formula; space group; theory; result
Ca₂InRuO₆; C2/m; r²SCAN+SOC; "magnetocrystalline anisotropy constant 0.098 MJ/m³; MAE 0.075 meV per magnetic atom"
ScVCu₄Al₂; P4/mmm; r²SCAN+SOC; "magnetocrystalline anisotropy constant 0.067 MJ/m³; MAE 0.046 meV per magnetic atom"
hexagonal BaVSe₃; -; r²SCAN+SOC; "magnetocrystalline anisotropy constant -0.66 MJ/m³; MAE -0.53 meV per magnetic atom; spin magnetisation 0.09 T"
MoNi₃Rh₃; P6₃/m; r²SCAN+SOC; "magnetocrystalline anisotropy constant -0.17 MJ/m³; MAE -0.031 meV per magnetic atom; spin magnetisation 0.34 T"
Co₅Pt; Cm; r²SCAN+SOC; "magnetocrystalline anisotropy constant 4.05 MJ/m³; MAE 0.35 meV per magnetic atom; μ₀H_a 6.4 T; magnetic hardness parameter √(K/(μ₀M_s²)) 1.41; upper bound on (BH)_max 508 kJ/m³; spin magnetisation 1.60 T"
YTi2Co9; R-3m; r²SCAN+SOC; "magnetocrystalline anisotropy constant 2.03 MJ/m³; MAE 0.18 meV per magnetic atom; μ₀H_a 6.0 T; magnetic hardness parameter √(K/(μ₀M_s²)) 1.89; upper bound on (BH)_max 143 kJ/m³; spin magnetisation 0.85 T"
CrTaO₄; P2₁/c; r²SCAN+SOC; "magnetocrystalline anisotropy constant 0.068 MJ/m³; MAE 0.028 meV per magnetic atom"
CaCoZnP; P4/nmm; r²SCAN+SOC; "magnetocrystalline anisotropy constant -0.20 MJ/m³; MAE -0.091 meV per magnetic atom; spin magnetisation 0.07 T"